Formula & Space group & Functional & Result \\
\hline
orthorhombic Y-Co-Al compound Y2Co3Al9 & No. 63 & r2SCAN & unit cell volume (Z = 4) 868.6 Å³ \\
K2LiYI6 & Fm-3m & WC & volume of the conventional unit cell (Z = 4) 1608 Å³ \\
Nb7Cr & I4/mmm & HSE06 & unit cell volume (16 atoms) 272.0 Å³ \\
trigonal B3N2As & No. 156 & r2SCAN & unit cell volume 49.84 Å³; number of atoms in the cell 6; volume per atom 8.307 Å³ \\
triclinic NaBeCl3 (sodium beryllium chloride) & No. 2 & r2SCAN0 & cell volume V (10 atoms) 239.9 Å³ \\
NiCN2 & P63/mmc & SevenNet-l3i5 (machine-learned potential) & unit cell volume 78.21 Å³; number of formula units Z 2 \\
Nb3Mo2Ru2Ga2 & I4/mmm & PBEsol & unit-cell volume 275.4 Å³; number of atoms in the cell 18; volume per atom 15.30 Å³ \\
orthorhombic Ti2TaWSi4 (titanium tantalum tungsten silicide) & No. 25 & PBEsol & volume of the unit cell (8 atoms) 118.0 Å³ \\
triclinic C7H5BrClNO2 & No. 1 & r2SCAN+rVV10 & unit-cell volume (Z = 2) 409.7 Å³ \\
trigonal AlIn2NAs2 & No. 164 & BEEF-vdW & unit-cell volume 112.6 Å³; number of formula units Z 1 \\
monoclinic Ru-Cu-Al compound Ru2CuAl3 & No. 10 & PBEsol & unit-cell volume 78.25 Å³; number of formula units Z 1; volume per atom 13.04 Å³ \\
orthorhombic Sc2Se3 (scandium selenide) & No. 62 & r2SCAN+rVV10 & unit-cell volume 419.5 Å³; number of formula units Z 4 \\